With r2SCAN+rVV10, we obtain for Pm-3m TiIr3(100) on Fm-3m Cu(100), fit 2 an ideal work of separation of 4.09 J/m², a shortest interfacial contact distance of 2.41 Å and a V_CPD of 0.569 eV.

Calculations on Cm ScAl3N4(010) [wurtzite (11-20)] on I-42d CuGaSe2(103) with r2SCAN+rVV10 yield an ideal work of separation of 0.874 J/m², a shortest interfacial contact distance of 1.93 Å and an interfacial dipole energy of -1.17 eV.

With r2SCAN+rVV10, we obtain for the bcc Na(100)/cubic ScPd3(100) interface, fit 2 an ideal work of separation of 1.57 J/m², a shortest interfacial contact distance of 2.70 Å and a V_CPD of -2.10 eV.

With r2SCAN+rVV10, we obtain for the bcc Li(110)/pyrite-type PdAs2(110) interface an ideal work of separation of 2.31 J/m², a shortest interfacial contact distance of 2.45 Å and a V_CPD of -1.57 eV.

Calculations on the WC-type MoP(10-11)/orthorhombic NiGe(001) interface with r2SCAN+rVV10 yield an ideal work of separation of 2.84 J/m², a shortest interfacial contact distance of 2.35 Å and a V_CPD of 0.04 eV.

Calculations on the Mg2SiO4(100) (olivine type)/Ni(111) interface with r2SCAN+rVV10 (remark: this method failed a lab check: a work of adhesion's change between two substrates) yield an ideal work of separation of 1.09 J/m², a min(W_sep, 2γ_metal) of 1.09 J/m² and a contact angle of 124 deg.

With r2SCAN+rVV10, we obtain for the rhombohedral RbErO2(0001)/cubic InP(100) interface, fit 2 an ideal work of separation of 0.312 J/m², a shortest interfacial contact distance of 3.58 Å and an interfacial dipole energy of -2.12 eV.

With r2SCAN+rVV10, we obtain for Fm-3m Au(110) on Pnma Ca3AsN(100) (remark: this method failed a lab check: work of separation) an ideal work of separation of 2.08 J/m².

With r2SCAN+rVV10, we obtain for the cubic AuZn(110)/zircon-type HfSiO4(101) interface (remark: this method failed a lab check: work of separation) an ideal work of separation of 1.18 J/m².

Calculations on the rhombohedral TlBiS2(0001)/rhombohedral Al2O3(0001) interface with r2SCAN+rVV10 yield an ideal work of separation of 0.58 J/m², a shortest interfacial contact distance of 2.36 Å and an interfacial dipole energy of -0.06 eV.

Calculations on the MAX-phase Ti2AlN(0001)/rhombohedral KTbS2(0001) interface with r2SCAN+rVV10 (remark: this method failed a lab check: work of separation) yield an ideal work of separation of 0.32 J/m².

With r2SCAN+rVV10, we obtain for the cubic TiW(100) [bcc (100)]/cubic MgSe2(100) interface (remark: this method failed a lab check: work of separation) an ideal work of separation of 3.71 J/m².

With r2SCAN+rVV10, we obtain for the trigonal Ti2O(01-11)/monoclinic TaAs2(20-1) interface an ideal work of separation of 3.12 J/m², a shortest interfacial contact distance of 2.49 Å and a V_CPD of -1.53 eV.

With r2SCAN+rVV10, we obtain for the cubic LiI(111)/hexagonal Li3P(0001) interface an ideal work of separation of 0.673 J/m², a shortest interfacial contact distance of 2.40 Å and an interfacial dipole energy of -0.421 eV.

With r2SCAN+rVV10, we obtain for I4/mcm Hf2Si(211) on F-43m BeS(110) (remark: this method failed a lab check: work of separation) an ideal work of separation of 1.52 J/m².

With r2SCAN+rVV10, we obtain for the Ta-terminated Ta2N(10−11) (ε-Fe2N type)/In(101) interface an ideal work of separation of 3.12 J/m², a min(W_sep, 2γ_metal) of 1.03 J/m², a contact angle of 0 deg and an interfacial spacing d of 1.53 Å.

With r2SCAN+rVV10, we obtain for the bcc Nb(110)/rhombohedral Sb2Te2Se(0001) interface (remark: this method failed a lab check: work of separation) an ideal work of separation of 2.01 J/m².

With r2SCAN+rVV10, we obtain for the cubic RbF(100)/orthorhombic Sr3Sn2O7(100) interface an ideal work of separation of 0.955 J/m², a shortest interfacial contact distance of 2.56 Å and an interfacial dipole energy of -0.954 eV.

Calculations on the cubic ScAs(100)/β-BaCu4S3(010) interface with r2SCAN+rVV10 (remark: this method failed a lab check: work of separation) yield an ideal work of separation of 0.811 J/m².

Calculations on Ag(111) on MoN(10−11) (δ-MoN structure) with r2SCAN+rVV10 yield an ideal work of separation of 2.15 J/m², a min(W_sep, 2γ_metal) of 2.15 J/m², a contact angle of 42.9 deg and an interfacial spacing d of 2.16 Å.

Calculations on the orthorhombic Al2TiO5(010)/trigonal CaO2H2(0001) interface with r2SCAN+rVV10 yield an ideal work of separation of 0.589 J/m², a shortest interfacial contact distance of 1.81 Å and an interfacial dipole energy of 2.18 eV.

With r2SCAN+rVV10, we obtain for P4/nmm LaOF(100) on Pm-3m BaSnO3(100), fit 4 an ideal work of separation of 1.38 J/m², a shortest interfacial contact distance of 2.07 Å and an interfacial dipole energy of -1.14 eV.

With r2SCAN+rVV10, we obtain for Fm-3m SrO(100) on Cmcm CaPtO3(110) an ideal work of separation of 0.925 J/m², a shortest interfacial contact distance of 2.42 Å and an interfacial dipole energy of -1.34 eV.

Calculations on the cubic HfRu(110)/orthorhombic Ca2Sn(100) interface with r2SCAN+rVV10 (remark: this method failed a lab check: work of separation) yield an ideal work of separation of 1.72 J/m².

With r2SCAN+rVV10, we obtain for the tetragonal AlInAs2(112) [zincblende (110)]/cubic Cu3TaSe4(110) interface an ideal work of separation of 0.805 J/m², a shortest interfacial contact distance of 2.30 Å and an interfacial dipole energy of 0.390 eV.

With r2SCAN+rVV10, we obtain for Fm-3m Pt(100) on I4/m Ti4O5(100) an ideal work of separation of 4.38 J/m², a shortest interfacial contact distance of 2.36 Å and a V_CPD of 3.01 eV.

With r2SCAN+rVV10, we obtain for the cubic SrO(100)/orthorhombic ScAlN2(010) [wurtzite (10-10)] interface an ideal work of separation of 1.14 J/m², a shortest interfacial contact distance of 2.15 Å and an interfacial dipole energy of -1.66 eV.

With r2SCAN+rVV10, we obtain for the cubic Co2MnSi(110)/cubic SiGe(110) interface (remark: this method failed a lab check: work of separation) an ideal work of separation of 3.31 J/m².

With r2SCAN+rVV10, we obtain for Pt(001) on YTaO4(010) (M′-fergusonite structure) (remark: this method failed a lab check: a work of adhesion's change between two substrates) an ideal work of separation of 0.85 J/m², a min(W_sep, 2γ_metal) of 0.85 J/m² and a contact angle of 131 deg.

Calculations on Im-3m Nb(110) on P-3m1 BaMg2Sb2(0001), fit 2 with r2SCAN+rVV10 (remark: this method failed a lab check: work of separation) yield an ideal work of separation of 1.73 J/m².

Calculations on the orthorhombic BaPdS2(010)/TiO2(101) [P4_2/mnm] interface with r2SCAN+rVV10 yield an ideal work of separation of 0.58 J/m², a shortest interfacial contact distance of 2.63 Å and an interfacial dipole energy of -1.32 eV.

Calculations on the cubic SrO(100)/cubic MgS(100) interface with r2SCAN+rVV10 yield an ideal work of separation of 1.11 J/m², a shortest interfacial contact distance of 2.40 Å and an interfacial dipole energy of -3.13 eV.